DFT results

We ran r²SCAN with HSE06 band edges on a barium self-interstitial in monoclinic BaTi2F10 [C2/c, #15] (remark: further charges may be stable) and found that its E_ZPL (hole capture, initial charge +1) is 3.93 eV, its PL peak position for radiative hole capture by the +1 charge state is 2.77 eV and its PL band width W(300 K) for hole capture by the +1 state is 0.71 eV.
When NaAu3Ge [Pa-3] is calculated with DFT-r2SCAN, the sodium electric field gradient (V_zz) is 0.24 ×10²¹ V/m², the Na quadrupolar asymmetry parameter η_Q is 0.00, the unsigned quadrupole coupling constant (QCC) of Na is 0.602 MHz, the maximum sodium nuclear quadrupole resonance (NQR) frequency is 0.301 MHz, the germanium electric field gradient (V_zz) is 3.70 ×10²¹ V/m² and the Ge quadrupolar asymmetry parameter η_Q is 0.00.
We ran DFT-PBEsol on tetragonal CaGaAlS4 [P4/nbm, #125] (in the unit cell of SrGaAlS4) and found that its lowest ω_opt(Γ) (< 0 if imaginary) is 69.83 cm-1.
When rhombohedral GaCrV3Se8 [R3m, #160] (evaluated at temperature T = 300 K) is calculated with DFT-r2SCAN, the frequency at which the normalised accumulated lattice thermal conductivity reaches 50% is 40 cm-1 and the frequency at which the normalised accumulated lattice thermal conductivity reaches 90% is 75 cm-1.
When orthorhombic MnCr2B4 [Immm, #71] is calculated with DFT-PBEsol, the cell length a is 2.890 Å, the unit-cell parameter b is 2.920 Å, the c is 12.89 Å, the ρ_calc is 6.175 g/cm^3, the average nearest-neighbor distance is 1.907 Å and the average bond length from Cr to its 7 closest atoms is 2.146 Å.
We ran r²SCAN+rVV10 on Fm-3m TaC(100) on R-3m GeSb2Te4(0001) (remark: this method failed a lab check: work of separation) and found that its work of separation per unit area is 0.65 J/m2.
When tetragonal Co3Ni4Pt [P4/mmm, #123] (double counting: fixed, bands: r2scan, kelvin: 600) is calculated with r²SCAN+DMFT at 600 K with a fixed double counting, the percentage of magnetic-ion-derived states at the poorer edge of the DMFT gap E_g, reported as 0 if E_g is zero or set by a wide band is 0.00 %.
When triclinic BaSbSe2F [P-1, #2] is calculated with r²SCAN+rVV10, the average on-site force constant of Ba is 94 N/m, the average on-site force constant of Sb is 137 N/m, the average on-site force constant of Se is 91 N/m and the average on-site force constant of F is 56 N/m.
When monoclinic In2Br4ICl [Cm, #8] is calculated with HSE06+D3, the lowest ω_opt(Γ) (< 0 if imaginary) is 49.74 cm-1.
When CaFe2O4-type BaHo2O4 is calculated with DFT-r2SCAN, the E_form is -3.6 eV atom⁻¹.
When an isolated Si solute atom in hexagonal NiPtZn3Sn2 [P63/mmc, #194] is calculated with DFT-r2SCAN (remark: it replaces Zn), the enthalpy of solution at saturation is 0.60 eV and the misfit volume ΔV is -0.3 Å³ per solute atom.
When Be2CdZnSe2S2 [C2] is calculated with DFT-HSE06, the computed bandgap is 3.4 eV.
When an oxygen-for-phosphorus substitution next to a missing indium atom in ZB InP is calculated with DFT-r2SCAN (remark: O_P–v_In can rearrange into a lower defect; v_In can rearrange into a lower defect), the association energy for (O_P-v_In)^0 from O_P^+ + v_In^- (positive if bound) is 1.40 eV, the association energy for (O_P-v_In)^- from O_P^+ + v_In^2- (positive if bound) is 1.64 eV and the association energy for (O_P-v_In)^2- from O_P^+ + v_In^3- (positive if bound) is 1.88 eV.
We ran r²SCAN+rVV10 on monoclinic Li2BaGeTeSe3 [Cm, #8] and found that its mean energy of the filled tellurium 5s states measured from the valence band edge is -10.22 eV, its 5p orbital population per Te atom (occupied states) is 4.8, its mean energy of the filled tellurium 5p states measured from the valence band edge is -1.59 eV, its 4p orbital population per Se atom (occupied states) is 4.9 and its mean energy of the filled selenium 4p states measured from the valence band edge is -2.02 eV.
We ran HSE06+SOC on hexagonal K3As [P63/mmc, #194] and found that its σ/τ (undoped, 600 K) is 0.021 ×10¹⁸ per Ω m s and its σ/τ (undoped, 900 K) is 0.32 ×10¹⁸ per Ω m s.
When TiV(PO4)3 [R3c] is calculated with DFT-HSE06, the electronic dielectric constant is 3.96, the refractive index (RI) is 1.99, the birefringence magnitude is 0.083, the sub-bandgap reflectance is 0.110 and the electronic polarizability is 26.4 Å³ per formula unit.